Computed values

## BiIrMg2O8 in Cmmm, #65
DFT (r2SCAN) results
constant-volume heat capacity (Cv, 50 K): 30 J/(mol K)
constant-volume heat capacity (Cv, 100 K): 83 J/(mol K)
constant-volume heat capacity (Cv, 200 K): 172 J/(mol K)
constant-volume heat capacity (Cv, 298 K): 222 J/(mol K)
constant-volume heat capacity (Cv, 600 K): 275 J/(mol K)
constant-volume heat capacity (Cv, 1000 K): 290 J/(mol K)